Ta3C (R-3m)
functional: r2SCAN
Vzz(C): -0.07 ×10²¹ V/m²
EFG asymmetry parameter η at the C site: 0.00

Mg2ZnGa (P21/m)
functional: r2SCAN
Vzz(Zn): 5.22 ×10²¹ V/m²
EFG asymmetry parameter η at the Zn site: 0.15
abs(CQ) for Zn: 15.4 MHz
highest ν_NQR(Zn): 4.60 MHz
Vzz(Ga): 7.65 ×10²¹ V/m²
EFG asymmetry parameter η at the Ga site: 0.22

C11H11IN4O (P-1)
functional: r2SCAN+rVV10
Vzz(O): -14.6 ×10²¹ V/m²
EFG asymmetry parameter η at the O site: 0.27
abs(CQ) for O: 9.04 MHz
highest ν_NQR(O): 2.67 MHz
Vzz(I): -4.12 ×10²¹ V/m²
EFG asymmetry parameter η at the I site: 0.24

Ba2Mg4Ga3Al (P-4m2)
functional: r2SCAN
Vzz(Ba): 3.06 ×10²¹ V/m²
EFG asymmetry parameter η at the Ba site: 0.28
abs(CQ) for Ba: 17.5 MHz
highest ν_NQR(Ba): 8.85 MHz
Vzz(Al): -2.64 ×10²¹ V/m²
EFG asymmetry parameter η at the Al site: 0.00